Simulation summary

Q: What does r²SCAN, harmonic, at constant volume give for hexagonal BaO (P6$_{3}$/mmc)?
A: The isochoric heat capacity at 298 K from r2SCAN harmonic lattice dynamics is 46.2 J/(mol K).
Experimentally, BaO (Fm-3m) has a heat capacity of 47.4 J/(mol K) (298.15 K).

Q: What does r²SCAN, harmonic, at constant volume give for tetragonal Al$_{2}$In$_{2}$Ba (I4/mmm)?
A: The isochoric heat capacity at 298 K from r2SCAN harmonic lattice dynamics is 118.5 J/(mol K).

Q: What does r²SCAN+D4, harmonic, at constant volume give for LiAl(CN2)2 (Pbcn)?
A: The isochoric heat capacity at 298 K from r2SCAN harmonic lattice dynamics is 123.2 J/(mol K).

Task: estimate the r²SCAN, harmonic, at constant volume result for orthorhombic NiNbB$_{2}$ (Pnma) (element: Ni).
Answer: isochoric heat capacity at 298 K from r2SCAN harmonic lattice dynamics 72.0 J/(mol K)

Q: What does r²SCAN, harmonic, at constant volume give for Na3AlF6 (P21/c)?
A: The isochoric heat capacity at 298 K from r2SCAN harmonic lattice dynamics is 207 J/(mol K).
Experimentally, Na3AlF6 (P21/c) has a heat capacity of 215.89 J/(mol K) (298 K).

Q: What does r²SCAN, harmonic, at constant volume give for hexagonal NiYSi (P-6m2)?
A: The isochoric heat capacity at 298 K from r2SCAN harmonic lattice dynamics is 69.0 J/(mol K).

Q: What does r²SCAN, harmonic, at constant volume give for orthorhombic perovskite ScYO$_{3}$?
A: The isochoric heat capacity at 298 K from r2SCAN harmonic lattice dynamics is 98.0 J/(mol K).

Q: What does r²SCAN, harmonic, at constant volume give for ThRhGe (I41md)?
A: The isochoric heat capacity at 298 K from r2SCAN harmonic lattice dynamics is 72.3 J/(mol K).

Task: estimate the r²SCAN+rVV10, harmonic, at constant volume result for cubic ordered Sr$_{0.75}$Ca$_{0.25}$O (Pm-3m).
Answer: isochoric heat capacity at 298 K from r2SCAN harmonic lattice dynamics 44.2 J/(mol K)

Task: estimate the r²SCAN+rVV10, harmonic, at constant volume result for monoclinic Au$_{2}$AgRbSe$_{2}$ (C2/m) (element: Rb).
Answer: isochoric heat capacity at 298 K from r2SCAN harmonic lattice dynamics 145.2 J/(mol K)

Task: estimate the r²SCAN+rVV10, harmonic, at constant volume result for Th3P4-type Nd$_{3}$Te$_{4}$.
Answer: isochoric heat capacity at 298 K from r2SCAN harmonic lattice dynamics 171.5 J/(mol K)

Task: estimate the r²SCAN+rVV10, harmonic, at constant volume result for orthorhombic Al$_{2}$ZnGeN$_{4}$ (Pmn2$_{1}$) (element: Ge).
Answer: isochoric heat capacity at 298 K from r2SCAN harmonic lattice dynamics 129.6 J/(mol K)

Task: estimate the r²SCAN+rVV10, harmonic, at constant volume result for double perovskite LuLiCs$_{2}$Cl$_{6}$.
Answer: isochoric heat capacity at 298 K from r2SCAN harmonic lattice dynamics 239 J/(mol K)

Task: estimate the r²SCAN, harmonic, at constant volume result for LiScSn2 (P4/mmm) (element: Sn).
Answer: isochoric heat capacity at 298 K from r2SCAN harmonic lattice dynamics 94.0 J/(mol K)

Task: estimate the r²SCAN, harmonic, at constant volume result for tetragonal Ta$_{2}$O$_{5}$ (I-4).
Answer: isochoric heat capacity at 298 K from r2SCAN harmonic lattice dynamics 131.6 J/(mol K)
In the lab, Ta2O5 (phase not stated) shows a heat capacity of 135 J/(mol K) (300 K, crystalline material).

Q: What does r²SCAN, harmonic, at constant volume give for rhombohedral Tc$_{3}$ReZr$_{2}$ (R-3m)?
A: The isochoric heat capacity at 298 K from r2SCAN harmonic lattice dynamics is 142.8 J/(mol K).

Task: estimate the r²SCAN, harmonic, at constant volume result for hexagonal Rh$_{6}$LaSi$_{4}$ (P-6m2).
Answer: isochoric heat capacity at 298 K from r2SCAN harmonic lattice dynamics 248 J/(mol K)

Task: estimate the r²SCAN+rVV10, harmonic, at constant volume result for cubic AcP (Fm-3m).
Answer: isochoric heat capacity at 298 K from r2SCAN harmonic lattice dynamics 47.4 J/(mol K)

Q: What does r²SCAN+D3, harmonic, at constant volume give for orthorhombic MgO$_{2}$H$_{2}$ (Pmn2$_{1}$)?
A: The isochoric heat capacity at 298 K from r2SCAN harmonic lattice dynamics is 71.0 J/(mol K).
When MgO2H2 (brucite, P-3m1) is measured, the heat capacity is 77.03 J/(mol K) (298 K).

Q: What does r²SCAN, harmonic, at constant volume give for VRuAs (F-43m)?
A: The isochoric heat capacity at 298 K from r2SCAN harmonic lattice dynamics is 68.1 J/(mol K).

Task: estimate the r²SCAN, harmonic, at constant volume result for CsCl-type TlLa (Pm-3m).
Answer: isochoric heat capacity at 298 K from r2SCAN harmonic lattice dynamics 49.4 J/(mol K)

Task: estimate the r²SCAN, harmonic, at constant volume result for chalcopyrite GaAgSe$_{2}$ (element: Ag).
Answer: isochoric heat capacity at 298 K from r2SCAN harmonic lattice dynamics 95.2 J/(mol K)

Task: estimate the r²SCAN, harmonic, at constant volume result for tetragonal Sn$_{2}$CuIrHf$_{2}$ (I-42d) (element: Sn).
Answer: isochoric heat capacity at 298 K from r2SCAN harmonic lattice dynamics 143.4 J/(mol K)

Task: estimate the r²SCAN, harmonic, at constant volume result for hexagonal AgCaSb (P6$_{3}$mc).
Answer: isochoric heat capacity at 298 K from r2SCAN harmonic lattice dynamics 72.6 J/(mol K)